At the r2SCAN meta-GGA level, $\mathrm{Cu_{Ir}}$ (site 2 of 2) in Ir6 Mo1 V1 (space group P$\bar{6}$m2) (x_Cu = 8.33%) shows a density of states within about 0.4 eV of the Fermi level of 0.588 states/eV per atom. At the r²SCAN+D3(BJ) level, Sc2PAs (space group R-3m) shows a density of states within about 0.4 eV of the Fermi level of 0.117 states/eV per atom. According to HSE06 hybrid DFT, $\mathrm{Cd_{Al}}$ in Al1 Sn1 V6 (space group Pm$\bar{3}$) (1 of 4 replaced) has a density of states within about 0.4 eV of the Fermi level of 0.792 states/eV per atom. At the DFT (PBEsol) level, neutral $\mathrm{N_{Ni}}$ in N1 Ni2 W3 (space group P4$_1$32) (24-atom host supercell) shows a density of states within about 0.4 eV of the Fermi level of 0.577 states/eV per atom. At the rev-vdW-DF2 level, Lu2 P3 Zr1 (space group I4/mmm) shows a density of states within about 0.4 eV of the Fermi level of 0.267 states/eV per atom. At the SOGGA11 level, La substituting for Ca in Ca2YCu4Ge4 (space group C2/m) (1 in 6) shows a density of states within about 0.4 eV of the Fermi level of 0.399 states/eV per atom. According to DFT (PBEsol), $\mathrm{Ir_{Cu}}$ in T′-phase La$_2$CuO$_4$ (1 of 5 replaced) has a density of states within about 0.4 eV of the Fermi level of 0.216 states/eV per atom, a spin polarisation near the Fermi level of -29.49 %, a net spin moment of the cell of 2.275 μB and a largest spin moment on one atom of 0.966 μB. According to SCAN+rVV10, In2 La2 N2 Pd1 Pt1 (space group P2$_1$/m) has a density of states within about 0.4 eV of the Fermi level of 0.317 states/eV per atom. According to r²SCAN+SOC, N2 Si1 Ti3 (space group P6$_3$/mmc) (lattice fixed to that of Ti$_3$GeN$_2$) has a density of states within about 0.4 eV of the Fermi level of 0.402 states/eV per atom. At the rev-vdW-DF2 level, 4Hc-TaSe$_2$ (biaxial ε$_∥$ = +0.5%, (0001) plane) shows a density of states within about 0.4 eV of the Fermi level of 0.681 states/eV per atom, an energy relative to the unstrained cell of 0.719 meV/atom and a mean in-plane stress, positive in tension of 0.990 GPa. At the HSE06 hybrid DFT level, $\mathrm{Al_{Co}}$ in Co4 Fe1 Hf1 (space group F$\bar{4}$3m) (1 of 16 replaced) (remark: doubtful: the cell isn't fully relaxed) shows a density of states within about 0.4 eV of the Fermi level of 0.383 states/eV per atom, a spin polarisation near the Fermi level of -11.74 %, a net spin moment of the cell of 37.15 μB and a largest spin moment on one atom of 3.324 μB. According to DFT (PBEsol), $\mathrm{Au_{Co}}$ in Ag1 Co1 Nb1 Ru1 (space group Pmmm) (1 of 8 replaced) has a density of states within about 0.4 eV of the Fermi level of 0.674 states/eV per atom, a spin polarisation near the Fermi level of -36.89 %, a net spin moment of the cell of 4.221 μB and a largest spin moment on one atom of 0.895 μB. At the HSEsol+SOC level, Nb1 Pd1 Si1 (space group Pnma) (biaxial ε$_∥$ = -1.2%, (010) plane) (remark: doubtful: the average over energy may be far from the value at the Fermi level itself, and can even change the other way) shows a density of states within about 0.4 eV of the Fermi level of 0.423 states/eV per atom. At the OFR2 level, N3 Ru1 W2 (space group R32) shows a density of states within about 0.4 eV of the Fermi level of 0.513 states/eV per atom. At the DFT (PBEsol) level, Cd substituting for Zn in TiPd2Zn (space group I4/mmm) (20% Cd) (remark: doubtful: the average over energy may be far from the value at the Fermi level itself, and can even change the other way) shows a density of states within about 0.4 eV of the Fermi level of 0.724 states/eV per atom. According to SOGGA, neutral $\mathrm{V_{Ga}}$ (next to 10 Ga, 1 Sr and 3 Zn) in Ga9 Sr1 Zn3 (space group P$\bar{1}$) (26-atom host supercell) has a density of states within about 0.4 eV of the Fermi level of 0.358 states/eV per atom. According to r2SCAN meta-GGA, Ba1 La5 Te8 (space group I$\bar{4}$) has a density of states within about 0.4 eV of the Fermi level of 0.746 states/eV per atom, a shear modulus (Hill average) of 24.29 GPa, a Young's modulus (Hill average) of 62.32 GPa, an elastic constant C11 of 89.19 GPa, an elastic constant C12 of 27.47 GPa and an elastic constant C13 of 26.10 GPa. At the AM05+U level, Ba3 Bi2 Fe1 O9 (space group P$\bar{3}$m1) (pressurized to 6 GPa) shows a density of states within about 0.4 eV of the Fermi level of 0.078 states/eV per atom, a spin polarisation near the Fermi level of -40.26 % and a largest spin moment on one atom of 4.144 μB. According to r²SCAN+rVV10+SOC, Nb substituting for Si in A15 Mo3Si (space group Pm-3n) (25% Nb) has a density of states within about 0.4 eV of the Fermi level of 0.524 states/eV per atom. At the DFT-LDA level, Ti2V3Fe (space group R-3m) shows a density of states within about 0.4 eV of the Fermi level of 1.107 states/eV per atom. At the DFT (PBEsol) level, B4 Co5 Ni3 (space group Amm2) shows a density of states within about 0.4 eV of the Fermi level of 0.966 states/eV per atom, a spin polarisation near the Fermi level of -35.23 % and a largest spin moment on one atom of 0.912 μB. According to DFT (PBEsol), Rb2MnFeC6N6 (space group Fm-3m) has a density of states within about 0.4 eV of the Fermi level of 0.265 states/eV per atom, a spin polarisation near the Fermi level of -91.12 % and a largest spin moment on one atom of 0.801 μB. According to HSE06 hybrid DFT, $\mathrm{Ni_{Co}}$ in Co1 Hf1 Si1 (space group P4/nmm) (1 of 8 replaced) has a density of states within about 0.4 eV of the Fermi level of 0.412 states/eV per atom. At the DFT-LDA level, Pt1 Ta1 Te5 (space group Cmcm) (biaxial ε$_∥$ = +3%, (010) plane) shows a density of states within about 0.4 eV of the Fermi level of 0.347 states/eV per atom.